Simulation summary

| Crystal | Symmetry | Theory | Result |
|---|---|---|---|
| monoclinic lanthanum nickel germanide (La<sub>2</sub>NiGe<sub>2</sub>) | C2/m, #12 | r2SCAN meta-GGA | average La Bader charge 1.42 e; average Ni Bader charge -0.64 e; average Ge Bader charge -1.10 e |
| Ag3NbCl8 | C222 | r2SCAN+rVV10 | average Ag Bader charge 0.60 e; average Nb Bader charge 2.42 e; average Cl Bader charge -0.53 e |
| cubic Hf<sub>3</sub>N<sub>4</sub> | - | r2SCAN meta-GGA | average Hf Bader charge 2.37 e; average N Bader charge -1.78 e |
| C18H20N2O6S2 | C2 | r2SCAN+rVV10 | average C Bader charge 0.36 e; average H Bader charge 0.17 e; average O Bader charge -1.19 e; average N Bader charge -1.27 e; average S Bader charge -0.05 e |
| trigonal lanthanum palladium platinum silicide (LaPdPt<sub>2</sub>Si<sub>2</sub>) | P-3m1, #164 | r2SCAN meta-GGA | average La Bader charge 1.71 e; average Pd Bader charge -0.19 e; average Pt Bader charge -1.59 e; average Si Bader charge 0.83 e |
| orthorhombic Mn-Rh compound Mn<sub>3</sub>Rh<sub>13</sub> | Amm2, #38 | r2SCAN meta-GGA | average Mn Bader charge 0.84 e; average Rh Bader charge -0.19 e |
| monoclinic calcium chromium oxide (CaCrO<sub>3</sub>) | C2/c, #15 | r2SCAN+U | average Ca Bader charge 1.61 e; average Cr Bader charge 2.09 e; average O Bader charge -1.23 e |
| hexagonal U<sub>3</sub>NaO<sub>5</sub>S<sub>3</sub> | P-62m, #189 | r2SCAN meta-GGA | average Na Bader charge 0.86 e; average U Bader charge 2.65 e; average O Bader charge -1.13 e; average S Bader charge -1.04 e |
| orthorhombic scandium molybdenum boride (ScMoB<sub>2</sub>) | Amm2, #38 | r2SCAN meta-GGA | average Sc Bader charge 1.53 e; average Mo Bader charge 0.35 e; average B Bader charge -0.94 e |
| orthorhombic indium gallium rhodium oxide (In<sub>12</sub>Ga<sub>4</sub>Rh<sub>2</sub>O<sub>15</sub>) | Pmn2<sub>1</sub>, #31 | r2SCAN meta-GGA | average In Bader charge 1.19 e; average Ga Bader charge 1.91 e; average Rh Bader charge -1.05 e; average O Bader charge -1.32 e |
| Sr2SnS4 | P21/c | r2SCAN+rVV10 | average Sr Bader charge 1.57 e; average Sn Bader charge 1.53 e; average S Bader charge -1.17 e |
| GaAl8 | I4/mmm | r2SCAN meta-GGA | average Ga Bader charge -0.85 e; average Al Bader charge 0.11 e |